Task: estimate the r2SCAN meta-GGA result for Ba10SrCa6 (C2/m).
Answer: energy above the convex hull 51 meV/atom, cohesive energy E$_{c}$ 2.00 eV per atom, DOS(E$_{F}$) 0.98 per eV per atom, band value of the electronic specific heat coefficient 39.3 mJ/(mol K²) and volumetric mass density 2.84 g/cc

Q: What does r2SCAN meta-GGA give for Sc$_{2}$Au$_{4}$Al$_{3}$ (Cmce, #64)?
A: The energy above the convex hull is 46 meV/atom, the cohesive energy E$_{c}$ is 4.29 eV per atom, the DOS(E$_{F}$) is 0.36 per eV per atom, the band value of the electronic specific heat coefficient is 7.74 mJ/(mol K²), the volumetric mass density is 9.90 g/cc and the SOC-corrected formation energy is -0.715 eV per atom.

Q: What does r2SCAN meta-GGA give for Zr$_{5}$AlPb$_{2}$ (I4/mcm, #140)?
A: The energy above the convex hull is 0.0 meV/atom, the cohesive energy E$_{c}$ is 5.15 eV per atom, the DOS(E$_{F}$) is 0.85 per eV per atom, the band value of the electronic specific heat coefficient is 16.00 mJ/(mol K²), the volumetric mass density is 8.33 g/cc and the SOC-corrected formation energy is -0.452 eV per atom.

Q: What does r2SCAN meta-GGA give for ScNb$_{2}$Ga$_{2}$ (P4/mbm, #127)?
A: The energy above the convex hull is 113 meV/atom, the cohesive energy E$_{c}$ is 4.91 eV per atom, the DOS(E$_{F}$) is 0.66 per eV per atom, the band value of the electronic specific heat coefficient is 7.80 mJ/(mol K²) and the volumetric mass density is 6.98 g/cc.

Task: estimate the r²SCAN+rVV10 result for CrN$_{2}$Se$_{2}$ (C2/m, #12).
Answer: energy above the convex hull 59 meV/atom, cohesive energy E$_{c}$ 4.13 eV per atom, DOS(E$_{F}$) 0.08 per eV per atom, band value of the electronic specific heat coefficient 0.95 mJ/(mol K²) and volumetric mass density 3.92 g/cc

Q: What does r2SCAN meta-GGA give for Pt$_{2}$AgIn (P4/mmm, #123)?
A: The energy above the convex hull is 22 meV/atom, the cohesive energy E$_{c}$ is 4.52 eV per atom, the DOS(E$_{F}$) is 0.25 per eV per atom, the band value of the electronic specific heat coefficient is 2.36 mJ/(mol K²), the volumetric mass density is 15.26 g/cc and the SOC-corrected formation energy is -0.333 eV per atom.

Q: What does r2SCAN meta-GGA give for KMg$_{3}$In$_{2}$ (Immm, #71)?
A: The energy above the convex hull is 26 meV/atom, the cohesive energy E$_{c}$ is 1.94 eV per atom, the DOS(E$_{F}$) is 0.56 per eV per atom, the band value of the electronic specific heat coefficient is 7.92 mJ/(mol K²) and the volumetric mass density is 3.40 g/cc.

Task: estimate the r2SCAN meta-GGA result for ZrFeCoP$_{2}$ (I$\bar{4}$m2, #119).
Answer: energy above the convex hull 63 meV/atom, cohesive energy E$_{c}$ 5.21 eV per atom, DOS(E$_{F}$) 0.48 per eV per atom, band value of the electronic specific heat coefficient 5.65 mJ/(mol K²) and volumetric mass density 6.95 g/cc

Q: What does r2SCAN meta-GGA give for YMgIn (P$\bar{6}$2m, #189)?
A: The energy above the convex hull is 0.0 meV/atom, the cohesive energy E$_{c}$ is 3.27 eV per atom, the DOS(E$_{F}$) is 0.13 per eV per atom, the band value of the electronic specific heat coefficient is 0.93 mJ/(mol K²) and the volumetric mass density is 4.97 g/cc.

Task: estimate the r2SCAN meta-GGA result for VRhPt (Amm2, #38).
Answer: energy above the convex hull 37 meV/atom, cohesive energy E$_{c}$ 5.77 eV per atom, DOS(E$_{F}$) 0.78 per eV per atom, band value of the electronic specific heat coefficient 5.49 mJ/(mol K²), volumetric mass density 13.76 g/cc and SOC-corrected formation energy -0.502 eV per atom

Q: What does r2SCAN meta-GGA give for V$_{4}$InC$_{3}$ (P6$_{3}$/mmc, #194)?
A: The energy above the convex hull is 35 meV/atom, the cohesive energy E$_{c}$ is 6.02 eV per atom, the DOS(E$_{F}$) is 0.39 per eV per atom, the band value of the electronic specific heat coefficient is 7.36 mJ/(mol K²) and the volumetric mass density is 6.70 g/cc.

Task: estimate the r2SCAN meta-GGA result for SrLaCuSi$_{3}$ (Fmmm, #69).
Answer: energy above the convex hull 10 meV/atom, cohesive energy E$_{c}$ 4.61 eV per atom, DOS(E$_{F}$) 0.44 per eV per atom, band value of the electronic specific heat coefficient 6.30 mJ/(mol K²) and volumetric mass density 4.73 g/cc